DFT results

r2SCAN gives Mg2Pt4B (Cmmm) a longest Pt–neighbour distance in the first coordination sphere of 2.105 Å.